Calculated properties

ferroelectric orthorhombic HfO₂ (100)/cubic NbN (100) interface by r2SCAN+rVV10 (remark: this method missed its lab check) => static dielectric constant κ of the film's parent bulk crystal perpendicular to the interface 18.5, high-frequency relative permittivity ε∞ of the film's bulk crystal along the interface normal 4.67